Computed values

r2SCAN + spin-orbit coupling predicts that MgNi3 (R-3m) has a magnetic anisotropy constant of 0.37 MJ/m³, a magnetic anisotropy energy of 0.039 meV per magnetic atom, a magnetic anisotropy field of 3.4 T, a magnetic hardness parameter of 2.47, a bound on the energy product of 15 kJ/m³ and a spin magnetisation of 0.28 T.

DFT-r2SCAN gives Ti2V4Pd3 (Fmm2) (+3% shear strain between [010] and [001]) a mean distance to the nearest neighbour of 2.560 Å, a shortest distance from V to its first shell of neighbours of 2.475 Å and a longest distance from V to its first shell of neighbours of 3.125 Å.

DFT-r2SCAN gives VIr (Cmcm) (remark: metallic, and in good metals electrons carry most of the heat) a bulk over shear modulus of 2.15, a longitudinal sound speed of 5.68 km/s, a transverse sound speed of 3.04 km/s, a mean sound speed of 3.40 km/s, a Debye temperature of 423 K and a minimum lattice thermal conductivity of 1.1 W/(m K).

r2SCAN+U+rVV10 predicts that Rb2CaMnCl6 (Fm-3m) has a mean Bader charge (Rb) of 0.89 e, a mean Bader charge (Ca) of 1.58 e, a mean Bader charge (Mn) of 1.48 e and a mean Bader charge (Cl) of -0.81 e.

DFT-r2SCAN gives monoclinic scandium tantalum niobium carbide Sc2TaNbC4 (P2/m, No. 10) a nearest neighbours (Ta–C) of 2.22 Å, a nearest neighbours (Nb–C) of 2.23 Å and a nearest neighbours (Sc–C) of 2.32 Å.

DFT-r2SCAN gives monoclinic strontium sulphite (P21/m, No. 11) (600 K) a frequency below which heat is carried (50%) of 70 cm-1 and a frequency below which heat is carried (90%) of 196 cm-1.

HSE06+D3(BJ) gives a neutral Mo interstitial in NbMo3S7Se (Pm) (24-atom cell) (remark: doubtful: the cells may differ in a second way, such as a distortion that only some of them made, so their differences needn't come from the stated change) a density of states within about 0.4 eV of the Fermi level of 0.080 states/eV per atom.

DFT-r2SCAN gives SrPbO2 (P21/c) a density of 7.60 g/cm³, an energy above competing phases of 26 meV/atom and a cohesive energy of 4.66 eV/atom.

DFT-PBEsol gives rhombohedral Zn3Hg2S4Se (R3m, No. 160) a lowest optical phonon at the zone centre (negative if imaginary) of 19.59 cm⁻¹.

HSE06 + spin-orbit coupling gives conduction electrons in monoclinic barium gold selenide BaAuSe3 (P21/m, No. 11) a Seebeck coefficient at 600 K (doping 1e+18 per cm³) of -1 μV/K, a Seebeck coefficient at 600 K (doping 1e+19 per cm³) of -1 μV/K, a Seebeck coefficient at 600 K (doping 1e+20 per cm³) of 0 μV/K and a Seebeck coefficient at 600 K (doping 1e+21 per cm³) of 3 μV/K.

DFT-r2SCAN predicts that tetragonal intermetallic LaMgIn6 (P4/mmm, No. 123) has a quadrupole coupling size (Mg) of 3.38 MHz and a highest NQR line (Mg) of 1.02 MHz.

r2SCAN+rVV10 gives orthorhombic strontium indium aluminum telluride Sr2InAlTe5 (Cmc21, No. 36) an energy above hull of 42 meV/atom, a cohesive energy of 3.68 eV/atom, a density of 5.37 g/cm³ and a formation energy with spin-orbit coupling of -1.142 eV/atom.

DFT-r2SCAN predicts that Ta4Ru5Al (P4/mmm) has a log moment slope with log volume of -1.06 and a hydrostatic bulk modulus of 257 GPa.

r2SCAN + spin-orbit coupling predicts that tetragonal hafnium titanium nickel antimonide HfTi2Ni4Sb4 (I-42m, No. 121) (remark: The undoped crystal's own electrons and holes change the coefficient by 10 μV/K or more up to 10¹⁸ per cm³ at 600 K and up to 10¹⁹ at 900 K, and the second set's often at heavier doping and lower temperature too. Those values, of which some even have their sign reversed, hang on the gap, and on giving electrons and holes the same relaxation time. HSE06 gives these bands a gap of 0.88 eV) has a undoped conductivity over relaxation time (600 K) of 0.0097 ×10¹⁸ per Ω m s and a undoped conductivity over relaxation time (900 K) of 0.21 ×10¹⁸ per Ω m s.

DFT-r2SCAN gives orthorhombic lithium silver ruthenium fluoride Li2AgRuF8 (Cmmm, No. 65) an electron density of states mass of 4.2 m_e, an effective density of conduction states at 300 K of 2.1e+20 per cm³, a distance to the next conduction band of its spin of 0.40 eV, a hole mass of 1.1 m_e, a hole density of states mass of 7.4 m_e and an effective density of valence states at 300 K of 5e+20 per cm³.

DFT-r2SCAN gives orthorhombic intermetallic MgInSn2 (Cmcm, No. 63) a mean Bader basin volume (Mg) of 7.8 Å³, a mean Bader basin volume (In) of 30.4 Å³ and a mean Bader basin volume (Sn) of 34.1 Å³.

DFT-r2SCAN gives monoclinic intermetallic V2W3Mo (C2/m, No. 12) a plasma frequency of 5.93 eV, a rms Fermi velocity of 6.55 ×10⁵ m/s, a resistivity times mean free path of 9.90 ×10⁻¹⁶ Ω m², a lowest plasma frequency of 5.28 eV, a highest plasma frequency of 6.45 eV and a resistivity times mean free path along best axis of 8.27 ×10⁻¹⁶ Ω m².

DFT-r2SCAN predicts that defect chalcopyrite zinc gallium sulfide (I-4, No. 82) has a lattice thermal conductivity along a at 300 K by the Boltzmann equation in r2SCAN of 13.70 W/(m K), a lattice thermal conductivity along b at 300 K by the Boltzmann equation in r2SCAN of 13.70 W/(m K), a lattice thermal conductivity along c at 300 K by the Boltzmann equation in r2SCAN of 18.30 W/(m K), a free path beyond which half of the heat is carried at 300 K by the Boltzmann equation in r2SCAN of 177.9 nm, a mean lattice thermal conductivity with one isotope of each element at 300 K by the Boltzmann equation in r2SCAN of 15.75 W/(m K) and a share of the heat-carrying phonons' scattering that is by four-phonon collisions at 300 K by the Boltzmann equation in r2SCAN of 7.5 %.

r2SCAN+U gives triclinic barium yttrium cobalt oxide BaYCo2O5 (P1, No. 1) a magnetic moment of 0.07 μB/atom.

DFT-r2SCAN gives monoclinic lithium scandium diphosphate (P21, No. 4) (remark: signs depend on the cell's orientation) an ions' part of the Pockels coefficient (r22) of 1.45 pm/V, an ions' part of the Pockels coefficient (r32) of 1.00 pm/V, an ions' part of the Pockels coefficient (r43) of 0.57 pm/V, an ions' part of the Pockels coefficient (r61) of -0.32 pm/V, an ions' part of the Pockels coefficient (r63) of -0.34 pm/V and an ions' part of the Pockels coefficient (r52) of -0.19 pm/V.

DFT-HSE06 predicts that rhombohedral rubidium terbium selenide RbTbSe2 (R-3m, No. 166) (geometry: r2SCAN-rVV10) (remark: 4f levels left out) has a calculated band gap of 2.66 eV.

DFT-r2SCAN gives monoclinic Mg3Te2S (Cc, No. 9) (at 1 GPa) a lowest optical phonon at the zone centre (negative if imaginary) of 45.35 cm⁻¹, a mean electronic relative permittivity of 4.714 and a long-wavelength refractive index (mean over directions) of 2.171.

DFT-r2SCAN predicts that a-Al2O3 with an IrNi overlayer (remark: a learned potential made the glass) has a work function of the parted electrode of 4.717 eV and a unrelaxed work of separation of 1.596 J/m².

r2SCAN+rVV10 predicts that monoclinic potassium silver chloride K5AgCl6 (C2/m, No. 12) has an electron density of states mass of 0.49 m_e, an effective density of conduction states at 300 K of 8.6e+18 per cm³, a distance to the next conduction band of 2.51 eV, a hole mass of 17 m_e, a hole density of states mass of 16 m_e and an effective density of valence states at 300 K of 1.6e+21 per cm³.